Computed values

Within r2SCAN, NbPdSi in Pnma, orthorhombic is found to have a plasma energy of 2.8 eV, a root mean square Fermi speed of 0.29 ×10⁶ m/s, a coupling weighted logarithmic mean phonon energy of 18 meV, a coupling weighted root mean square phonon energy of 21 meV, a lambda times mean square phonon energy of 250 meV² and a phonon energy below which half of lambda lies of 17 meV.
Within r2SCAN+rVV10 with HSE06 band edges, tantalum (100) [Im-3m] deposited on Y3TaO7 (010) [C222_1] (remark: this method failed a lab check: a barrier's change between two metals on one substrate) is found to have an electron barrier of 1.46 eV and a hole barrier of 3.60 eV.
Within HSE06, HfCr4In3 in P4/mmm (remark: doubtful: it relaxed to a cell whose proportions differ from the given one's by over 8%) is found to have a net magnetic moment of 1.92 μB per atom.
Within r2SCAN, NbVMoRu in P4mm, tetragonal is found to have a field gradient Vzz (Ru) of -4.54 ×10²¹ V/m², a field gradient's asymmetry (Ru) of 0.00, a quadrupole coupling size (Ru) of 50.5 MHz and a highest NQR line (Ru) of 15.2 MHz.